Computed values

crystal; space group; functional; conventional cell volume [Å³]; number of atoms in the cell
Sr-Cu-Ag-Zn compound Sr₂CuAgZn; Cm; r2SCAN meta-GGA; 259.1; 10